DFT results

Formula & Space group & Functional & Remark & Result \\
\hline
Cu1 Rh1 Sc1 Zn1 & F-43m & DFT (r2SCAN) & - & unit cell volume 235.6 Å³; number of atoms in the cell 16 \\
Ge & - & PW91 & - & unit cell volume 193.1 Å³; number of atoms in the cell 8 \\
As2 Fe1 Ti4 Zr2 & Amm2 & SevenNet-0 (machine-learned potential) & - & unit cell volume 308.9 Å³; number of formula units Z 2 \\
Bi12In19IrO48 & P-1 & r2SCANh & - & unit cell volume 1174 Å³; number of atoms in the cell 80 \\
LaAu5 & P6/mmm & DFT (LDA) & - & unit cell volume (Z = 1) 119.5 Å³; volume per atom 19.91 Å³ \\
Sr2RhAl & R3m & DFT (r2SCAN) & - & unit cell volume (hexagonal axes) 398.8 Å³; number of formula units Z 3; volume per atom 33.23 Å³ \\
CoSn & Pm-3m & DFT (r2SCAN) & - & unit cell volume (Z = 1) 30.85 Å³; volume per atom 15.42 Å³ \\
Sn2CdTeS2 & Cmcm & hybrid DFT (HSE06) & - & unit cell volume (24 atoms) 643.9 Å³; volume per atom 26.83 Å³ \\
Al1 Bi2 Ga1 O6 & Cm & r2SCAN+rVV10 & - & unit cell volume 245.8 Å³; number of atoms in the cell 20 \\
Ag6 As1 P1 S6 & R3 & DFT-PBEsol & - & unit cell volume (hexagonal axes, 42 atoms) 852.9 Å³; volume per atom 20.31 Å³ \\
Al2InN3 & I4/mmm & PET-OMat-S (machine-learned potential) & - & unit cell volume (12 atoms) 122.4 Å³; volume per atom 10.20 Å³ \\
Mg2 Pt9 W1 & P4/mmm & DFT (r2SCAN) & - & unit cell volume 182.3 Å³; number of formula units Z 1; volume per atom 15.19 Å³ \\
Pb5CdSe3Te3 & P3m1 & PBEsol0 & - & unit cell volume (Z = 1) 354.4 Å³ \\
Cu1 K3 Te2 & R32 & DFT (r2SCAN) & - & unit cell volume (hexagonal axes) 730.3 Å³; number of formula units Z 3 \\
Ag1 Cl6 Lu1 Na2 & P21/c & DFT (r2SCAN) & - & unit cell volume 483.6 Å³; number of atoms in the cell 20; volume per atom 24.18 Å³ \\
Br32 Ga8 Ge3 Ti1 & C2/m & rev-vdW-DF2 & - & unit cell volume 2808 Å³; number of formula units Z 2; volume per atom 31.91 Å³ \\
I1 Tl1 & Cmcm & DFT-PBE & - & unit cell volume 339.6 Å³; number of atoms in the cell 8 \\
F2 S2 Yb1 Zr1 & P4mm & DFT-PBEsol & - & unit cell volume 85.61 Å³; number of formula units Z 1 \\
Au2 Ba1 & I41/amd & DFT-PBEsol & - & unit cell volume (Z = 4) 335.8 Å³ \\
HgZnSeTe & R3m & PET-MAD-S 1.6 (machine-learned potential) & - & unit cell volume (hexagonal axes) 348.0 Å³; number of formula units Z 3 \\
Co1 Fe1 Ga1 V1 & P42/mmc & DFT-PBEsol & - & unit cell volume (Z = 2) 90.76 Å³ \\
Y2MnFeO6 & P-6m2 & DFT-PBEsol & not the ground state & unit cell volume 122.5 Å³; number of atoms in the cell 10 \\
wurtzite GaP & P63mc & DFT-PBEsol & - & unit cell volume (Z = 2) 80.40 Å³ \\
Nb3Mo3Ni2 & P4mm & DFT (LDA) & - & unit cell volume (Z = 1) 117.5 Å³ \\
Al1 Cu1 O8 W2 & C2/c & DFT-PBEsol & - & unit cell volume (48 atoms) 496.9 Å³ \\
PtAg3 & P4/mmm & PET-OMAD-S (machine-learned potential) & - & unit cell volume 64.39 Å³; number of atoms in the cell 4; volume per atom 16.10 Å³ \\
Al1 Ru2 W1 & P4/mmm & DFT (r2SCAN) & - & unit cell volume 55.80 Å³; number of atoms in the cell 4; volume per atom 13.95 Å³ \\
Si1 Te1 & Cm & DFT (LDA) & - & unit cell volume (Z = 4) 233.9 Å³; volume per atom 29.24 Å³ \\
Pt1 S4 Zr1 & P2/c & rVV10 & doubtful: it relaxed to a cell whose proportions differ from the given one's by over 8% & unit cell volume (Z = 2) 256.9 Å³ \\
Y2Cu3Si & R-3m & hybrid DFT (HSE06) & - & unit cell volume (hexagonal axes, Z = 3) 308.5 Å³ \\
Cu3 Na1 S2 & P-42m & hybrid DFT (HSE06) & - & unit cell volume (Z = 2) 266.3 Å³ \\
B4 Mn3 & Immm & vdW-DF3-opt2 & - & unit cell volume (14 atoms) 109.8 Å³ \\